DFT results

- Mo$_{6}$S$_{8}$Sn Chevrel phase: DFT (r2SCAN) magnetic moment per formula unit 0.00 μB
- GaLaN$_{2}$ in Pna2$_{1}$, orthorhombic: DFT (r2SCAN) magnetic moment 0.00 μB per formula unit
- Bi2O(SO4)Cl2 in C2/c: DFT (r2SCAN) total magnetic moment 0.00 μB/formula unit
- Al$_{3}$Re$_{4}$ in R$\bar{3}$, rhombohedral: DFT (r2SCAN) magnetic moment 0.00 μB/formula unit
- AgNa$_{2}$S$_{3}$Sb in Cm, monoclinic: DFT (r2SCAN) magnetic moment per formula unit 0.00 μB
- EuO$_{6}$SrTi$_{2}$ in Fm$\bar{3}$m, cubic: DFT (PBE) (remark: another spin order may be lower) total magnetic moment 6.79 μB per formula unit
- BeCaMnP$_{2}$ in P$\bar{3}$m1, trigonal: DFT (r2SCAN) total spin moment per formula unit 0.00 μB
- B2 TiCo in Pm-3m: MS2 total magnetic moment 0.94 μB per formula unit
- C$_{2}$CrTa in P4/mmm, tetragonal: hybrid DFT (HSE06) (remark: another spin order may be lower) magnetic moment per formula unit 2.62 μB
- AuH$_{3}$Mg$_{3}$Pd$_{2}$ in Pmmm, orthorhombic: DFT (PBE) magnetic moment 0.00 μB/formula unit
- Rb$_{2}$SnTe$_{4}$ in Pnma, orthorhombic: r2SCAN+rVV10 net moment m per formula unit 0.00 Bohr magnetons
- Mn2CoFe3 in Cmmm: DFT (r2SCAN) (remark: another spin order may be lower) net magnetic moment 16.10 μB per formula unit
- Co$_{2}$NiSi in I$\bar{4}$m2, tetragonal: DFT (r2SCAN) magnetic moment 2.70 μB/formula unit
- 3R-niobium disulphide in R3m, rhombohedral: r2SCAN+rVV10 net magnetic moment 0.00 μB per formula unit
- thallium(I) tungstate (Tl$_{2}$WO$_{4}$) in C2/m, monoclinic: r2SCAN+rVV10 magnetic moment 0.00 μB per formula unit
- FeNi2 in Cmcm: DFT (PBE) total spin moment per formula unit 3.98 μB